1. Ba₄As₂O (I4mm): r2SCAN refractive index for light polarized perpendicular to the c axis 2.783, n (E ∥ c) 2.728
2. defect chalcopyrite CdGa₂Se₄: r²SCAN and r²SCAN+rVV10 refractive index for light polarized perpendicular to the c axis 2.572, n (E ∥ c) 2.578
3. Pb4TiO6 (Cc): r2SCAN n (E ∥ b) 2.191, index of refraction (polarization at polar angle 55° from z, azimuth 180° from x) 2.277, index of refraction (polarization at polar angle 35° from z, azimuth 0° from x) 2.298
4. WZ AlAs: r2SCAN refractive index for light polarized perpendicular to the c axis 2.846, n (E ∥ c) 2.902 [expt.: AlAs (F-43m): refractive index 3.2 (300 K); AlAs (zincblende, F-43m): refractive index 3.2 (298 K)]
5. SrCu₂F₈ (strontium copper fluoride) (I422): r2SCAN refractive index for light polarized perpendicular to the c axis 1.546, n (E ∥ c) 1.615
6. Sr2BiGaS5 (Cmc21): r2SCAN refractive index for light polarized along the a axis 2.620, n (E ∥ b) 2.473, n (E ∥ c) 2.404
7. CsMoO₃(IO₃) (Pna2₁): r2SCAN refractive index for light polarized along the a axis 1.956, n (E ∥ b) 1.892, n (E ∥ c) 1.982
8. CaYAl₃O₇ (calcium yttrium aluminum oxide) (Cmm2): r2SCAN refractive index for light polarized along the a axis 1.771, n (E ∥ b) 1.742, n (E ∥ c) 1.746
9. W₃MoTe₂Se₆ (P-6m2): r²SCAN and r²SCAN+rVV10 refractive index for light polarized perpendicular to the c axis 4.014, n (E ∥ c) 2.613